Calculated properties

Compound	Symmetry	Case	Theory	Remark	Result	measured
KNd(SO<sub>4</sub>)<sub>2</sub>·H<sub>2</sub>O	P2<sub>1</sub>/c	V<sub>O</sub>, site 4e at 0.3 0.54 0.53	r2SCAN with HSE06 band edges	4f levels left out	transition level above valence band (0/-2) 5.52 eV; transition level below conduction band (0/-2) 2.01 eV	-
Ti<sub>3</sub>La<sub>2</sub>K<sub>2</sub>O<sub>10</sub>	I4/mmm	-	r²SCAN	-	field gradient Vzz (K) 1.09 ×10²¹ V/m²; field gradient's asymmetry (K) 0.00; quadrupole coupling size (K) 1.59 MHz; highest NQR line (K) 0.793 MHz; field gradient Vzz (La) 1.92 ×10²¹ V/m²; field gradient's asymmetry (La) 0.00	-
MnRb<sub>2</sub>HCl<sub>6</sub>	I4/mmm	-	r2SCAN+U+rVV10 shifted to the HSE06 gap	-	calculated onset above band gap 0.22 eV; onset of direct absorption at 10 per μm 2.90 eV; direct absorption at 589 nm 0.00 per μm; efficiency of an ideal solar cell 0.5 μm thick by direct absorption 9.2 %	-
Al<sub>4</sub>SrO<sub>7</sub>	C2/c	N<sub>O</sub>, site 8f at 0.19 0.45 0.1, in the growth that favours it most	r2SCAN with HSE06 band edges	-	formation energy with Fermi level in mid gap 1.65 eV	-
RuRb<sub>2</sub>CsCl<sub>6</sub>	R-3m	-	r2SCAN+rVV10	-	mean Bader charge (Cs) 0.88 e; mean Bader charge (Rb) 0.87 e; mean Bader charge (Ru) 1.22 e; mean Bader charge (Cl) -0.64 e	-
hexagonal Cr<sub>2</sub>AlC (0001) on a rhombohedral NiTiO<sub>3</sub> (0001) substrate	-	-	r2SCAN+rVV10 with HSE06 band edges	this method failed a lab check: a barrier's change between two metals on one substrate	electron barrier 0.652 eV; hole barrier 3.51 eV	-
(11-1)-oriented V<sub>2</sub>NiO<sub>6</sub> surface	P-1	top layer 3 O, then Ni	r2SCAN+U	-	moment within spheres of topmost atoms (Ni) 1.62 μB	-
rutile-type RuO<sub>2</sub>	-	+1.12% shear strain between [100] and [001]	r²SCAN	-	mean distance to the nearest neighbour 1.934 Å; shortest distance from O to its first shell of neighbours 1.934 Å; longest distance from O to its first shell of neighbours 1.987 Å	-
Rh<sub>3</sub>Fe<sub>2</sub>Nb	P4/mmm	-	r²SCAN	-	density 10.32 g/cm³; energy above competing phases 42 meV/atom; cohesive energy 5.69 eV/atom; states at Fermi level 0.61 per eV per atom	-
RhLaS<sub>3</sub>	Pnma	-	r2SCAN+rVV10	-	calculated least direct gap 0.91 eV	-
wurtzite GaN	-	Ca<sub>Ga</sub>–V<sub>Ga</sub> center	HSE06	Ca_Ga–v_Ga can rearrange into a lower defect	net spin moment (charge -3) 1 μB	-
V<sub>2</sub>Co<sub>2</sub>O<sub>7</sub>	C2/m	-	r2SCAN+U and HSE06	-	strongest infrared line 756 cm-1; strongest infrared line's intensity 3522 km/mol; total infrared intensity 15698 km/mol; highest polar longitudinal frequency 1025 cm-1	-
glassy germanium-arsenic-selenium (8 at.% Ge, 10 at.% As and 82 at.% Se)	-	-	r2SCAN+rVV10	a learned potential made the glass	density 4.229 g/cm³; Young's modulus 12.230 GPa; mean coordination 2.260; mean bond length 2.384 Å; formation energy -0.012 eV/atom	-
CaRu<sub>x</sub>Rh<sub>1−x</sub>O<sub>3</sub> (x = 0.75)	Pnma	chemically disordered alloy	r²SCAN	-	mixing energy -16.8 meV/atom; interaction parameter -0.449 eV per shared site; net spin moment 0.35 μB/atom; density 5.56 g/cm³; volume above Vegard's law 0.2 %	-
C-type Y<sub>2</sub>O<sub>3</sub>	-	Al<sub>Y</sub>–N<sub>O</sub> center	PBE0	-	transition level above valence band (+4/+3) 1.58 eV; transition level above valence band (+3/+2) 2.23 eV; transition level above valence band (+2/0) 2.67 eV; transition level above valence band (0/-1) 3.18 eV	-
cubic ZrO2	Fm-3m	(211) surface, ending in half a plane of ZrO2 over ZrO2, from the bulk band edges	HSE06	-	surface electron affinity 2.34 eV	ZrO2 (phase not stated): surface electron affinity = 2.4 eV
WAl2	Cmcm	-	r²SCAN	-	elastic constant (C44) 138 GPa; elastic constant (C55) 192 GPa; elastic constant (C66) 122 GPa	-
Ba3Hf2O7	I4/mmm	+1.5% biaxial strain in the (100) plane	r2SCAN+D3(BJ)-ATM	-	lowest optical phonon at the zone centre (negative if imaginary) 62.94 cm⁻¹; mean electronic relative permittivity 4.144; long-wavelength refractive index (mean over directions) 2.036	-
HgYNa<sub>2</sub>F<sub>8</sub>	P-1	-	r2SCAN shifted to the HSE06 gap	-	calculated onset above band gap 0.08 eV; onset of direct absorption at 10 per μm 2.63 eV; direct absorption at 589 nm 0.00 per μm; efficiency of an ideal solar cell 0.5 μm thick by direct absorption 14.9 %	-
Mg2GaGe	P21/m	-	r²SCAN	-	reflectance (450 nm) 63 %; reflectance (550 nm) 54 %; reflectance (633 nm) 47 %; reflectance (650 nm) 46 %	-
ordered Ba<sub>2.5</sub>Sr<sub>0.5</sub>TaN<sub>3</sub>	Amm2	-	r²SCAN	doubtful: the cell and its end members may not have kept one structure	energy of mixing from Sr3TaN3 and Ba3TaN3 in the Cmcm structure 14.16 meV/atom	-
SnP<sub>2</sub>	Cmmm	-	r²SCAN	-	mean Bader basin volume (Sn) 26.1 Å³; mean Bader basin volume (P) 22.3 Å³	-
OsHg<sub>2</sub>F<sub>8</sub>	P-1	-	r²SCAN	-	sizes of spin moments (with spin-orbit coupling, Os) 0.96 μB	-
Os<sub>2</sub>BaRb<sub>2</sub>O<sub>7</sub>	I4/mmm	-	r²SCAN	-	energy above hull 25 meV/atom; cohesive energy 5.02 eV/atom; density 7.60 g/cm³; formation energy with spin-orbit coupling -1.724 eV/atom	-
BaDyFe2O5	Pmma	-	HSE06	4f moments left out	sizes of the largest moments within atomic spheres (Fe) 3.79 μB; sizes of the largest moments within atomic spheres (O) 0.14 μB	-
cubic AlNPr3	#221	-	r2SCAN+rVV10	-	plasma frequency 3.30 eV; rms Fermi velocity 5.50 ×10⁵ m/s; resistivity times mean free path 24.9 ×10⁻¹⁶ Ω m²	-
ZnBeSe<sub>2</sub>	P-4m2	-	r²SCAN	-	energy relative to the Pmn21 structure 6.40 meV/atom	-
In2Bi3	P1	-	r2SCAN+rVV10	-	states at the Fermi level per eV per atom of its element (In 5s) 0.092; states at the Fermi level per eV per atom of its element (In 5p) 0.27; states at the Fermi level per eV per atom of its element (Bi 6s) 0.032; states at the Fermi level per eV per atom of its element (Bi 6p) 0.51	-
Zr<sub>2</sub>AgS<sub>4</sub>	Fd-3m	-	r²SCAN	-	states at the Fermi level per eV per atom of its element (Ag 4d) 0.027; states at the Fermi level per eV per atom of its element (Zr 4d) 1.43; states at the Fermi level per eV per atom of its element (S 3p) 0.10	-
atacamite Cu<sub>2</sub>O<sub>3</sub>H<sub>3</sub>Cl	-	at 300 K	r²SCAN	-	lattice thermal conductivity 4.0 W/(m K); isotopically pure lattice thermal conductivity 4.0 W/(m K); lattice thermal conductivity in 100 nm grains 3.0 W/(m K); lattice thermal diffusivity 1.6 mm²/s; isochoric heat capacity 2.49 MJ/(m³ K)	-
UCeO<sub>5</sub>	C2/c	-	r2SCAN shifted to the HSE06 gap	-	refractive index at 589 nm (along c) 2.16; refractive index at 589 nm (along b) 2.31; refractive index at 589 nm (perpendicular to the bc plane) 2.45	-
In<sub>2</sub>Mg<sub>6</sub>N	Fm-3m	-	r²SCAN	-	wavelength (dip in reflectance) 690 nm; reflectance (dip in reflectance) 55 %	-